crystal & symmetry & functional & remark & net magnetic moment [μB/formula unit] \\
\hline
NdTiTaO$_{6}$ & Pna2$_{1}$, No. 33 & r²SCAN & 4f moments left out & 0.00 \\
C15 LaPt$_{2}$ & Fd$\bar{3}$m, No. 227 & MS2 & - & 0.00 \\
dysprosium nickel arsenide (DyNi4As2) & P42/mnm & r²SCAN & 4f moments left out & 0.00 \\
rubidium manganese chromium bromide (Rb2MnCrBr6) & I4/m & r2SCAN+U+rVV10 & - & 0.00 \\
Cd$_{2}$O(OH)$_{2}$ & P$\bar{3}$m1, No. 164 & r2SCAN+D3 & - & 0.00 \\
Pt2GeSiSe2 & R3 & r2SCAN+rVV10 & - & 0.00 \\
Ta2VO6 & P42/mnm & r2SCAN+U & - & 0.00 \\
RbSrAsO$_{3}$ & P2$_{1}$3, No. 198 & GGA-PBEsol & - & 0.00 \\
PdSnSe$_{3}$ & C2/m, No. 12 & r2SCAN+rVV10 & - & 0.00 \\
ScGa$_{5}$As & P4/mmm, No. 123 & r²SCAN & - & 0.00 \\
Zn$_{2}$TaN$_{3}$ & Cmc2$_{1}$, No. 36 & r²SCAN & - & 0.00 \\
Zn$_{3}$BeSe$_{4}$ & I$\bar{4}$2m, No. 121 & LDA & - & 0.00 \\
Ti$_{3}$Nb$_{2}$Ge$_{3}$ & P6$_{3}$/mcm, No. 193 & r²SCAN & - & 0.00 \\
PrPdSn & Pnma & r²SCAN & 4f moments left out & 0.00 \\
Sr$_{2}$(PO$_{4}$)I & P2$_{1}$/c, No. 14 & r²SCAN & - & 0.00 \\
vanadium(III) chloride (VCl$_{3}$) & R$\bar{3}$, No. 148 & r2SCAN+U+rVV10 & in its own antiferromagnetic order & 0.00 \\
TaSeS & P6$_{3}$mc, No. 186 & r2SCAN+D4 & the magnetic order is undecided & 0.74 \\
iron(II) oxide (FeO) & P4$_{2}$/mmc, No. 131 & PBE+U & not the ground state & 4.00 \\
TiPoTe & P3m1, No. 156 & r2SCAN+rVV10 & - & 0.00 \\
Cu6Fe2SnS8 & P-4m2 & r²SCAN & - & 0.00 \\
GdScFe$_{4}$ & F$\bar{4}$3m, No. 216 & r²SCAN & not the ground state & 14.60 \\
Rb$_{2}$PdP$_{2}$ & Cmcm, No. 63 & r2SCAN+rVV10 & - & 0.00 \\
Ca2Fe3O8 & C2/m & r²SCAN & - & 0.00 \\
UAsTe & I4/mmm, No. 139 & GGA-PBEsol & other calculations of this phase find no net moment & 1.98 \\